Calculated properties

arsenolite (arsenic trioxide) / HSE06 / calculated band gap: 5.4 eV [measured: band gap 4.0 eV (senarmontite type)]
AsCaPZn (C2/m) / HSE06 (remark: without spin-orbit coupling) / calculated band gap: 0.0 eV
F8OSb2 (C2/c) / DD-RSH-CAM with spin-orbit coupling / calculated band gap: 8.3 eV
S2SeTeZr2 (P3m1) / optB88-vdW / calculated band gap: 0.0 eV
Ba2PbTe3 (P-3m1) / PBE0-1/3 / calculated band gap: 3.3 eV
V4Mo, (0001) film, about 9 Å thick ({111} on the underlying cubic axes), with Ta for the outermost V / HSEsol / calculated band gap: 0.0 eV
Mo7Zr (P4/mmm) / TPSS / calculated band gap: 0.0 eV
Nb2P (Pmma) / r2SCAN / calculated band gap: 0.0 eV
Li3IrIn4 (I4/mmm) / r2SCAN+rVV10 / calculated band gap: 0.0 eV
Gd2In3La (P4/mmm) / LDA / calculated band gap: 0.0 eV
Hg3Zn2S2Te3 (Imm2) / AM05 / calculated band gap: 0.0 eV
AgCu2Ni (R3m), (11-20) face, slab thickness = 7.9 Å / r2SCAN / calculated band gap: 0.0 eV
GaSbSe2Te (Pm), sheet, 1-layer-thick film / HSE06+D3 / calculated band gap: 1.2 eV
BeKP (C2/m) / HSE06 / calculated band gap: 2.8 eV
Hf2LiN3 (Immm) / r2SCAN / calculated band gap: 1.0 eV
Cu2Ge4Pd2Sr3 (Immm) / r2SCAN / calculated band gap: 0.0 eV